First-principles data

We ran r2SCAN with HSE06 band edges on a F-for-S substitution in InMg2CuS4 [I-42m, No. 121] (in the growth environment that most promotes this defect) and found that its formation energy (charge +1, Fermi level at VBM) is 0.25 eV, its formation energy (charge 0, Fermi level at VBM) is 1.73 eV and its formation energy (charge -1, Fermi level at VBM) is 3.52 eV. When PbBPO5 [P3121] (+1.2% biaxial strain in the (10-10) plane) is calculated with DFT-HSE06, the computed band gap E_g is 6.00 eV.